PET-OMAD-S (machine-learned potential) predicts that chalcopyrite silver aluminum selenide (AgAlSe2) has an orientation-averaged linear thermal expansion coefficient αL(300 K) of 7.103 ppm/K, a Grüneisen coefficient at a temperature of 300 K of 0.786, an isobaric heat capacity Cp at T = 300 K of 93.16 J/(mol K) and an entropy at 298.15 K of 153.40 J/(mol K). PET-OMAD-S (machine-learned potential) predicts that Sc2Pt2BiSb in P-4m2 has an orientation-averaged linear thermal expansion coefficient αL(300 K) of 9.741 ppm/K, a Grüneisen coefficient at a temperature of 300 K of 1.779, an isobaric heat capacity Cp at T = 300 K of 144.90 J/(mol K) and an entropy at 298.15 K of 220.32 J/(mol K). GGA-PBEsol predicts that antifluorite sodium oxide (Na2O) has an orientation-averaged linear thermal expansion coefficient αL(300 K) of 25.95 ppm/K, a Grüneisen coefficient at a temperature of 300 K of 1.452, an isobaric heat capacity Cp at T = 300 K of 69.15 J/(mol K) and an entropy at 298.15 K of 75.09 J/(mol K). Experimentally, it has a heat capacity of 68.2 J/(mol K) (C1 type, 298 K) and a standard entropy of 75.1 J/(mol K) (298 K). r²SCAN predicts that Al3BP4 in Cm has an orientation-averaged linear thermal expansion coefficient αL(300 K) of 3.562 ppm/K, a Grüneisen coefficient at a temperature of 300 K of 0.589, an isobaric heat capacity Cp at T = 300 K of 157.36 J/(mol K) and an entropy at 298.15 K of 148.24 J/(mol K). PET-OMAD-S (machine-learned potential) predicts that Sc7Ti in P-6m2, No. 187 has an orientation-averaged linear thermal expansion coefficient αL(300 K) of 8.748 ppm/K, a Grüneisen coefficient at a temperature of 300 K of 0.786, an isobaric heat capacity Cp at T = 300 K of 190.96 J/(mol K) and an entropy at 298.15 K of 267.76 J/(mol K). GGA-PBEsol predicts that AgB in R-3m, No. 166 has an orientation-averaged linear thermal expansion coefficient αL(300 K) of 13.62 ppm/K, a Grüneisen coefficient at a temperature of 300 K of 2.063, an isobaric heat capacity Cp at T = 300 K of 41.98 J/(mol K) and an entropy at 298.15 K of 56.98 J/(mol K). r²SCAN predicts that HfS2 in Fd-3m has an orientation-averaged linear thermal expansion coefficient αL(300 K) of 8.894 ppm/K, a Grüneisen coefficient at a temperature of 300 K of 0.809, an isobaric heat capacity Cp at T = 300 K of 68.13 J/(mol K) and an entropy at 298.15 K of 88.92 J/(mol K). r²SCAN gives cupric oxide (CuO) in P4_2/mmc, No. 131 an orientation-averaged linear thermal expansion coefficient αL(300 K) of 3.761 ppm/K, a Grüneisen coefficient at a temperature of 300 K of 0.547, an isobaric heat capacity Cp at T = 300 K of 41.38 J/(mol K) and an entropy at 298.15 K of 44.86 J/(mol K). Measurements on CuO (C2/c) find a linear thermal expansion coefficient of 9.3 10⁻⁶/K (mean) and a heat capacity of 42.3 J/(mol K) (298 K). Measurements on CuO (phase not stated) find a standard entropy of 42.6 J/(mol K) (from free-energy function at 298.15 K). GGA-PBEsol gives Fe in Fm-3m (at 5 GPa) (remark: doubtful) an orientation-averaged linear thermal expansion coefficient αL(300 K) of 7.990 ppm/K, a Grüneisen coefficient at a temperature of 300 K of 2.039, an isobaric heat capacity Cp at T = 300 K of 23.96 J/(mol K) and an entropy at 298.15 K of 25.24 J/(mol K). When Fe (Im-3m) at ambient pressure is measured, the linear thermal expansion coefficient is 12 10⁻⁶/K (at STP) and the Grüneisen parameter is 1.6 (derived from expansion, compressibility and heat capacity). When Fe (bcc, Im-3m) at ambient pressure is measured, the heat capacity is 25 J/(mol K) (293 K). When Fe (α, Im-3m) at ambient pressure is measured, the standard entropy is 6.52 cal/(mol K) (298 K). GGA-PBEsol predicts that hcp magnesium (Mg) has an orientation-averaged linear thermal expansion coefficient αL(300 K) of 23.16 ppm/K, a Grüneisen coefficient at a temperature of 300 K of 1.508, an isobaric heat capacity Cp at T = 300 K of 24.49 J/(mol K) and an entropy at 298.15 K of 31.54 J/(mol K). Experiment gives it a linear thermal expansion coefficient of 26 10⁻⁶/K (293 to 373 K), a Grüneisen parameter of 1.51 (expansion), a heat capacity of 24.89 J/(mol K) (near room temperature) and a standard entropy of 32.68 J/(mol K) (298.15 K). GGA-PBEsol predicts that BaZnAsF in P4/nmm, No. 129 has an orientation-averaged linear thermal expansion coefficient αL(300 K) of 16.36 ppm/K, a Grüneisen coefficient at a temperature of 300 K of 1.432, an isobaric heat capacity Cp at T = 300 K of 96.92 J/(mol K) and an entropy at 298.15 K of 145.36 J/(mol K). PET-OMAD-S (machine-learned potential) predicts that ordered GeTe0.5Se0.5 in Pm, No. 6 has an orientation-averaged linear thermal expansion coefficient αL(300 K) of 12.23 ppm/K, a Grüneisen coefficient at a temperature of 300 K of 0.904, an isobaric heat capacity Cp at T = 300 K of 49.02 J/(mol K) and an entropy at 298.15 K of 85.16 J/(mol K).